{"formula": "K2BrF8", "sg": "No. 12", "xc": "r2SCAN meta-GGA", "electron DOS mass mde [m₀]": 22, "effective density of states for electrons at T = 300 K [per cm³]": 2.6e+21, "splitting between the lowest CB and the next like-spin CB [eV]": 1.69, "E_CBM(opposite spin) − E_CBM [eV]": 1.69, "density-of-states mass md* for holes [m₀]": 24, "300 K effective density of valence-band states NV [per cm³]": 3e+21}
{"formula": "Ga4GeSb2Te", "sg": "I-42m", "case": "electrons", "xc": "HSE06 + spin-orbit coupling", "absolute Seebeck coefficient S(T = 300 K) at doping level N = 1e+18 cm⁻³ [μV/K]": -332, "absolute Seebeck coefficient S(T = 300 K) at doping level N = 1e+19 cm⁻³ [μV/K]": -154, "absolute Seebeck coefficient S(T = 300 K) at doping level N = 1e+20 cm⁻³ [μV/K]": -56}
{"formula": "CaMg4Cu", "sg": "No. 51", "xc": "r2SCAN meta-GGA", "volume [Å³ per atom]": 23}
{"formula": "Ra4CaU3O12", "sg": "No. 12", "xc": "r2SCAN+U", "electron DOS mass mde [m₀]": 9.9, "effective density of states for electrons at T = 300 K [per cm³]": 7.8e+20, "splitting between the lowest CB and the next like-spin CB [eV]": 0.00, "density-of-states mass md* for holes [m₀]": 16, "300 K effective density of valence-band states NV [per cm³]": 1.5e+21, "E(VB) − E(VB−1) in the spin channel of the valence-band maximum [eV]": 0.38}
{"formula": "RhS2O6F2", "sg": "No. 2", "xc": "r2SCAN+rVV10", "mean Bader charge on rhodium atoms [e]": 1.27, "mean Bader charge on sulfur atoms [e]": 4.07, "mean Bader charge on oxygen atoms [e]": -1.33, "mean Bader charge on fluorine atoms [e]": -0.72}
{"formula": "KRb2Ag3Sb2", "sg": "No. 166", "xc": "HLE16", "one-third of the trace of the high-frequency dielectric tensor": 5.511, "directionally averaged long-wavelength refractive index": 2.348}
{"formula": "stibioclaudetite (SbAsO3)", "sg": "P21/c", "xc": "r2SCAN+rVV10", "calculated bandgap energy [eV]": 3.8}
{"formula": "Ba2Pt6InAs", "sg": "R-3m", "xc": "r2SCAN meta-GGA", "average atomic basin volume of barium from Bader analysis [Å3]": 27.2, "average atomic basin volume of platinum from Bader analysis [Å3]": 23.7, "average atomic basin volume of indium from Bader analysis [Å3]": 18.4, "average atomic basin volume of arsenic from Bader analysis [Å3]": 16.0}
{"formula": "Pnma La2TiO5(001) on Fdd2 Sr3As4(010)", "xc": "r2SCAN+rVV10 with HSE06 band edges", "VBO (film − the substrate) [eV]": -3.35, "CBO (film − the substrate) [eV]": 0.616}
{"formula": "Hf3Zr3AuSb2", "sg": "P-62m", "xc": "r2SCAN meta-GGA", "interband ε2 at 0.5 eV": 39, "interband ε2 at 0.75 eV": 29, "interband ε2 at 1 eV": 28, "interband ε2 at 1.25 eV": 28, "interband ε2 at 1.5 eV": 30, "interband ε2 at 2 eV": 19}
{"formula": "Rb2CoO3", "sg": "No. 64", "xc": "r2SCAN+U and HSE06", "static relative permittivity": 8}
{"formula": "diamond-cubic C", "case": "diffusion of the In_C-V_C complex, q=-2, unpaired electrons: 1", "xc": "HSE06 hybrid DFT", "remark": "r2SCAN's barrier changed by -0.86 eV from the smaller supercell to the larger, so it may not be converged in the cell's size", "ΔEm for 3D migration [eV]": 10.25, "energy at the top of the highest solute-atom jump [eV]": 10.25}
{"formula": "Sr2Rh4GaSn3", "sg": "No. 115", "xc": "r2SCAN meta-GGA", "plasma energy [eV]": 3.88, "root-mean-square Fermi velocity [×10⁵ m/s]": 4.98, "electrical resistivity times electron MFP [×10⁻¹⁶ Ω m²]": 17.1, "smallest intraband plasma frequency [eV]": 2.97, "ωp,max [eV]": 4.26, "product of resistivity and electron mean free path along the most favourable axis [×10⁻¹⁶ Ω m²]": 13.9}
{"formula": "CuPd(110) on SnO2(110)", "xc": "r2SCAN+rVV10", "remark": "this method failed a lab check: a work of adhesion's change between two substrates", "work of separation W_sep [J/m²]": 1.61, "Wad (capped at 2γ_metal) [J/m²]": 1.61, "angle of contact [deg]": 100}
{"formula": "chalcopyrite CuGaTe2", "case": "nonmagnetic calculation", "xc": "r2SCAN+rVV10", "volume [Å³ per atom]": 27}
{"formula": "ZnIn8", "sg": "No. 139", "xc": "r2SCAN meta-GGA", "volume [Å³ per atom]": 25}
{"formula": "LiGaSTe", "sg": "No. 9", "xc": "DFT (PBEsol)", "bulk elastic modulus [GPa]": 37}
{"formula": "Fm-3m ScSe(100) on Im-3 IrP3(100)", "xc": "r2SCAN+rVV10", "remark": "this method failed a lab check: work of separation", "work of separation W_sep [J/m²]": 2.25}
{"formula": "CePtGa3", "sg": "No. 107", "xc": "r2SCAN meta-GGA", "max. atomic-sphere spin moment ms [μB]": 0.95}
{"formula": "La5Ti2O12", "sg": "No. 12", "xc": "r2SCAN meta-GGA", "remark": "In frozen waves, with the same functional and other k-points, the mode nearest to the one at 22 cm⁻¹ lies at 4, so that frequency is doubtful", "axial strain εa (%) at a volume strain of 1%": 0.27, "per cent change in b-axis length for a unit-cell volume change of 1 per cent": 0.30, "Δc/c (%) per 1% ΔV/V": 0.45}
{"formula": "Ag3SbTe4", "sg": "No. 31", "xc": "r2SCAN+rVV10", "C44 [GPa]": 10.1, "C55 [GPa]": 9.3, "C66 [GPa]": 9.1}
{"formula": "Tl3BiSe4", "sg": "No. 166", "xc": "r2SCAN+rVV10", "CIE 1976 lightness": 74, "a* value": 2, "yellowness (b*)": -5, "CIELAB chroma": 5}
{"formula": "Bi4O4Se3", "sg": "No. 38", "xc": "r2SCAN meta-GGA", "dω/dP of the highest-frequency phonon [cm-1/GPa]": 3.0, "Grüneisen constant of the highest-frequency vibration": 0.54, "minimum mode Grüneisen parameter γ_min (ω ≥ 50 cm-1)": -0.41, "K0 [GPa]": 75}
{"formula": "Nd2Mn3Cu9As7", "sg": "No. 174", "xc": "r2SCAN meta-GGA", "per-atom electron population of the occupied Nd(5d) states": 2.3, "occupied Nd 5d band center relative to the Fermi level [eV]": -3.70, "per-atom electron population of the occupied Mn(3d) states": 5.5, "occupied Mn 3d band center relative to the Fermi level [eV]": -3.73, "per-atom electron population of the occupied Cu(3d) states": 9.7, "occupied Cu 3d band center relative to the Fermi level [eV]": -3.66}